Calculated properties

SrCaNiF6 in P-31c by r2SCAN+U -> average QTAIM charge of Sr 1.75 e, average QTAIM charge of Ca 1.67 e, average QTAIM charge of Ni 1.48 e, average QTAIM charge of F -0.82 e
Y5SeS4 in C2/m by r²SCAN -> average QTAIM charge of Y 1.72 e, average QTAIM charge of Se -1.58 e, average QTAIM charge of S -1.75 e